DFT results

cubic carbon diselenide [Pa-3, no. 205] by r2SCAN+D3(BJ) (remark: without LO-TO splitting) -> highest zone-center phonon 1315 cm-1
triclinic Ag<sub>4</sub>In<sub>5</sub>Ga<sub>2</sub> [P-1, no. 2] by r²SCAN -> calculated band gap 0.00 eV
tetragonal IrCu [P4/nmm, no. 129] by r²SCAN (remark: metallic, and in good metals electrons carry most of the heat) -> electronic thermal conductivity by Wiedemann Franz at 300 K 49 W/(m K), bulk over shear modulus 2.14, longitudinal sound speed 4.87 km/s, transverse sound speed 2.61 km/s, mean sound speed 2.92 km/s, Debye temperature 370 K, minimum lattice thermal conductivity 1.0 W/(m K)
sylvite (potassium chloride) by RPBE -> bulk modulus 13 GPa [measured: bulk modulus = 18 GPa (NaCl type)]
NbRh [P4/mmm] by MS2 -> formation energy -0.45 eV/atom
BaMnCl6 [C2/c] by r2SCAN+U+rVV10 -> formation energy -1.74 eV/atom
orthorhombic samarium(III) bromide [Cmcm, no. 63], at 300 K by r2SCAN+rVV10 -> median free path (heat carriers) 14 nm, median speed (heat carriers) 1.6 km/s, median lifetime (heat carriers) 8.3 ps
orthorhombic ordered CaTe<sub>0.8</sub>Se<sub>0.2</sub> [Immm, no. 71] by r2SCAN+rVV10 -> electron density of states mass 0.95 m_e, effective density of conduction states at 300 K 2.3e+19 per cm³, distance to the next conduction band 0.06 eV, hole mass 0.50 m_e, hole density of states mass 0.53 m_e, effective density of valence states at 300 K 9.8e+18 per cm³
orthorhombic BaGa<sub>2</sub>Se<sub>4</sub> [Cccm, no. 66], P<sub>Se</sub> (site 1 of 2), 1 in 16 by MACE-MPA-0 (machine-learned potential) -> substitution energy 1.79 eV
orthorhombic Zr<sub>3</sub>Ni<sub>2</sub>Si<sub>3</sub> [Cmcm, no. 63] by r²SCAN -> interband ε2 (0.5 eV) 32, interband ε2 (0.75 eV) 32, interband ε2 (1 eV) 28, interband ε2 (1.25 eV) 26, interband ε2 (1.5 eV) 23, interband ε2 (2 eV) 19
trigonal HfSn<sub>4</sub>S<sub>4</sub>Se<sub>6</sub> [P3m1, no. 156] by rev-vdW-DF2 -> median energy of the optical transitions 3.778 eV, hole mass (harmonic mean over directions) 0.622 m_e
GaGeF5 [Immm] by HSE -> calculated least direct gap 5.74 eV, calculated band gap with spin-orbit coupling 4.63 eV